Calculated properties

Crystal & Space group & Functional & Result \\
\hline
Rb3Pu2HfS6 & C2/m, monoclinic & r²SCAN+rVV10 & E_above_hull 17 meV atom⁻¹; cohesive energy 4.78 eV atom⁻¹; total DOS at the Fermi energy 0.51 per eV per atom; unrenormalised electronic heat capacity coefficient 14.4 mJ/(mol K²); calculated density 5.78 g cm⁻³; formation energy E_f calculated with spin–orbit coupling (SOC) -1.844 eV atom⁻¹ \\
V2Ni3Pd2 & C2/m & DFT (r2SCAN) & E_above_hull 71 meV atom⁻¹; cohesive energy 4.69 eV atom⁻¹; total DOS at the Fermi energy 0.68 per eV per atom; unrenormalised electronic heat capacity coefficient 11.20 mJ/(mol K²); calculated density 9.39 g cm⁻³ \\